Simulation summary

Formula & Symmetry & Method & Result \\
\hline
SnSiO$_4$ & P321 & DFT (LDA) & volume of the conventional unit cell (12 atoms) 230.0 Å³; volume per atom 19.17 Å³ \\
Gd$_6$SeO$_{12}$ & R$\bar{3}$ & DFT-r2SCAN & unit cell volume (hexagonal axes, Z = 3) 786.0 Å³; volume per atom 13.79 Å³ \\